Computed values

Al2CGe [P63/mmc] / DFT (r2SCAN) / lowest zone-centre optic mode frequency (negative when imaginary) 61.16 cm^-1
CaCrSi4O10 [P4/ncc] / r2SCAN+U / crystallographic density D_x 2.93 g/cm^3 / energy above the convex hull of competing phases 24 meV/atom
ordered Ge0.5Si0.5C [R3m], biaxially strained by +1% in the (0001) plane / PET-OMAD-S+D3(BJ) (machine-learned potential) / lattice thermal conductivity (κ_xx + κ_yy + κ_zz)/3 at room temperature 172.2 W/mK / 300 K lattice thermal conductivity (LTC) transverse to the c axis 197.4 W/mK / lattice thermal conductivity in the c direction at room temperature 121.9 W/mK / directionally averaged lattice thermal conductivity at room temperature without isotope scattering 230.1 W/mK
LiGe [P4/mmm], compare: structure / RPBE / E_g (RPBE) 0.00 eV